Task: estimate the GGA-PBEsol result for InB2AlN4 (space group I-4) (remark: without LO-TO splitting).
Answer: maximum zone-center phonon frequency (no LO-TO splitting) 849 cm-1

Task: estimate the r²SCAN result for YMgPd2As2 (space group P63/mmc).
Answer: real part of the relative permittivity at 633 nm 6.3 and imaginary part of the dielectric function at 633 nm 9.8